Computed values

With DFT (r2SCAN), we obtain for La2O2Cl5 [Cmmm, orthorhombic] a unit cell volume of 893.5 Å³, a number of formula units Z of 2 and a volume per atom of 49.64 Å³.
With DFT (PBE), we obtain for Nb5N6 [P63/mcm, hexagonal] a unit cell volume (Z = 2) of 245.9 Å³.
Calculations on Sc2Ge [P4/nmm, tetragonal] with DFT (PBEsol) yield a unit cell volume of 120.0 Å³ and a number of atoms in the cell of 6.
With DFT (r2SCAN), we obtain for SrCaNi2P2 [P-6m2, hexagonal] a unit cell volume of 112.6 Å³, a number of formula units Z of 1 and a volume per atom of 18.77 Å³.
Calculations on Sr4Nb5O15 [C2/m, monoclinic] with DFT (r2SCAN) yield a unit cell volume of 642.7 Å³ and a number of atoms in the cell of 48.
With DFT (PBEsol), we obtain for ZnGa2Po3Te [Cm] a unit cell volume of 441.8 Å³ and a number of formula units Z of 2.
Calculations on La2IBr2 [C2/m, monoclinic] with r2SCAN+rVV10 yield a unit cell volume (Z = 4) of 713.8 Å³.
With DFT (PBEsol), we obtain for TaWMoN3 [R3] a unit cell volume (hexagonal axes) of 184.0 Å³, a number of formula units Z of 3 and a volume per atom of 10.22 Å³.
Calculations on BaSrH3Cl [C2/m, monoclinic] with DFT (r2SCAN) yield a unit cell volume (24 atoms) of 450.0 Å³.
Calculations on Ge2Si [I-4m2, tetragonal] with DFT (PBE) yield a unit cell volume (12 atoms) of 272.1 Å³.
With DFT (r2SCAN), we obtain for TbCu4Au [F-43m, cubic] a unit cell volume of 352.3 Å³ and a number of formula units Z of 4.
With BEEF-vdW, we obtain for HfZrSe2Te2 [Pm, monoclinic] a unit cell volume of 181.7 Å³, a number of formula units Z of 1 and a volume per atom of 30.28 Å³.
With DFT (r2SCAN), we obtain for Ga2Al4S9 [Cmc21, orthorhombic] a unit cell volume of 1698 Å³, a number of atoms in the cell of 60 and a volume per atom of 28.30 Å³.
Calculations on ordered AlP0.5As0.5 [P3m1, trigonal] with PET-OMAD-S (machine-learned potential) yield a unit cell volume (4 atoms) of 86.54 Å³.
Calculations on Zr4O2N3F3 [P1, triclinic] with r2SCAN+D4 yield a unit cell volume of 148.0 Å³ and a number of formula units Z of 1.
With DFT (r2SCAN), we obtain for PdSn5O12 [P2/m, monoclinic] a unit cell volume (18 atoms) of 213.1 Å³ and a volume per atom of 11.84 Å³.
With rVV10, we obtain for SnSiSSe3 [Cm, monoclinic] a unit cell volume of 285.6 Å³ and a number of formula units Z of 2.
With DFT (r2SCAN), we obtain for La2Cu2Zn [C2/c, monoclinic] a unit cell volume (20 atoms) of 439.8 Å³.
Calculations on ordered WS1.5Se0.5 [Pc, monoclinic] with PET-OMat-S+D3(BJ) (machine-learned potential) yield a unit cell volume (12 atoms) of 218.7 Å³.
With DFT (r2SCAN), we obtain for X2-Y2SiO5 [C2/c] a unit cell volume of 858.2 Å³ and a number of formula units Z of 8.
With DFT (r2SCAN), we obtain for LuYMg2Hg4 [P4/mmm, tetragonal] a unit cell volume of 177.4 Å³ and a number of formula units Z of 1.
With DFT (r2SCAN), we obtain for La2Gd4O9 [C2/m] a unit cell volume (Z = 2) of 447.9 Å³.
With GFN1-xTB (tight binding), we obtain for indium phosphide [P42/mnm, tetragonal] a unit cell volume (Z = 4) of 226.6 Å³.
Calculations on ScPd4ZnInGa [Immm] with MACE-MPA-0 (machine-learned potential) (remark: doubtful: it relaxed to a cell whose proportions differ from the given one's by over 8%) yield a unit cell volume (Z = 4) of 521.4 Å³ and a volume per atom of 16.29 Å³.